[r2SCAN] Ho1 O6 Rh1 Sr3 [R3̄c], temperature: 600 K: lattice thermal conductivity within one 100 nm grain (a) = 1.9 W/(m K), lattice thermal conductivity within one 100 nm grain (b) = 1.9 W/(m K), lattice thermal conductivity within one 100 nm grain (c) = 3.2 W/(m K)
[r2SCAN+SOC] Ag3 As1 Ca2 O6 [C2/m]: undoped Seebeck coefficient (best conducting, 900 K) = -563 μV/K, undoped Seebeck coefficient (second, 900 K) = -369 μV/K, undoped Seebeck coefficient (third, 900 K) = -338 μV/K
[r2SCAN] Al2 Cr3 Mn1 [P4mm]: interband ε2 (3 eV) = 17, interband ε2 (5 eV) = 9.2
[r2SCAN+rVV10] Cl1 Rh1 Te1 [C2/m]: vibrational free energy (50 K) = 30 meV/atom, vibrational free energy (100 K) = 27 meV/atom, vibrational free energy (200 K) = 8 meV/atom, vibrational free energy (298 K) = -22 meV/atom, vibrational free energy (600 K) = -157 meV/atom, vibrational free energy (1000 K) = -394 meV/atom